composition	unit cell volume (experimental) [Å³]
La (α, hexagonal, P63/mmc, 4 atoms per cell, 293 K)	150